orthorhombic SrCaPb (No. 62), (100) slab, against: Si
functional: band alignment (HSE06, as a correction to r2SCAN+rVV10)
remark: about 0.8 eV less on a face of like energy
HSE06 conduction-band discontinuity E_c − E_c(Si): 2.62 eV

orthorhombic RuSi (No. 62)
functional: PET-OMAD-S (machine-learned potential)
Hill shear modulus: 115.0 GPa
polycrystalline Young's modulus (Hill): 295.4 GPa
polycrystalline Poisson's ratio ν (Hill average): 0.284
speed of sound (longitudinal, polycrystalline): 6.854 km s⁻¹
speed of sound (shear waves, polycrystal): 3.767 km s⁻¹
Debye temperature (elastic): 528.6 K

Bi4Te5Se (C2/m)
functional: r2SCAN+rVV10
Se-site V_zz: -14.1 ×10²¹ V/m²
asymmetry parameter of the electric field gradient at Se: 0.12

orthorhombic SrSc2S4 (No. 62), Mn replacing Sc, site 4c at 0.08 0.25 0.9
functional: r2SCAN with HSE06 band edges
number of unpaired spins in charge state +1: 3
number of unpaired spins in charge state 0: 4
number of unpaired spins in charge state -1: 5

rhombohedral NaCrSe2 (No. 166)
functional: hybrid DFT (HSE06)
calculated band gap: 1.43 eV

triclinic C10H12S4 (No. 2)
functional: r2SCAN+rVV10
remark: without LO-TO splitting
highest optical phonon frequency at Γ: 3134 cm-1

tetragonal Hg2SnS4 (No. 111)
functional: r2SCAN+rVV10
formation energy: -0.30 eV atom⁻¹

ordered Hf0.5Zr0.5O2 (No. 7), La replacing Zr adjacent to Y replacing Hf, an ordered alloy
functional: PBE0
remark: the host may rearrange around La_Zr–Y_Hf(+2); the host may rearrange around La_Zr–Y_Hf(+1)
double donor level (2+/+) above E_v: 0.85 eV